According to r²SCAN+rVV10, BaAg2SiSe2S2 (C2) has an electric field gradient Vzz at Ag of -12.0 ×10²¹ V/m², an asymmetry parameter of the electric field gradient at Ag of 0.69, an electric field gradient Vzz at Ba of -3.69 ×10²¹ V/m², an asymmetry parameter of the electric field gradient at Ba of 0.42, a magnitude of e²qQ/h at the Ba site of 21.0 MHz and a highest pure quadrupole resonance frequency of barium of 10.8 MHz.

At the r2SCAN level, Al1 Au5 Ga1 (Imma, orthorhombic) shows an electric field gradient Vzz at Ga of 10.8 ×10²¹ V/m², an asymmetry parameter of the electric field gradient at Ga of 0.45, a magnitude of e²qQ/h at the Ga site of 44.5 MHz, a highest pure quadrupole resonance frequency of gallium of 23.0 MHz, an electric field gradient Vzz at Al of -0.74 ×10²¹ V/m² and an asymmetry parameter of the electric field gradient at Al of 0.52.

At the r2SCAN level, Ge2 Ir1 Mg1 (Cmcm, orthorhombic) shows an electric field gradient Vzz at Mg of -2.94 ×10²¹ V/m², an asymmetry parameter of the electric field gradient at Mg of 0.98, a magnitude of e²qQ/h at the Mg site of 14.1 MHz, a highest pure quadrupole resonance frequency of magnesium of 3.75 MHz, an electric field gradient Vzz at Ge of 8.47 ×10²¹ V/m² and an asymmetry parameter of the electric field gradient at Ge of 0.26.

At the r²SCAN+U+rVV10 level, Br9 Cr2 Li1 Rb3 (P-3m1, trigonal) shows an electric field gradient Vzz at Li of -0.059 ×10²¹ V/m², an asymmetry parameter of the electric field gradient at Li of 0.02, a magnitude of e²qQ/h at the Li site of 0.057 MHz, a highest pure quadrupole resonance frequency of lithium of 0.028 MHz, an electric field gradient Vzz at Cr of -5.16 ×10²¹ V/m² and an asymmetry parameter of the electric field gradient at Cr of 0.02.